{"compound": "ZrPd3", "space_group": "Pm-3m", "system": "at the lattice parameters of TiPd3", "method": "PET-OMat-S (machine-learned potential)", "remark": "without LO-TO splitting", "highest phonon wavenumber at q = 0 (without LO–TO splitting) [cm-1]": 230}
{"compound": "Ba2HoInSe5", "space_group": "Cmc21", "method": "r2SCAN+rVV10", "remark": "without LO-TO splitting", "highest phonon wavenumber at q = 0 (without LO–TO splitting) [cm-1]": 250}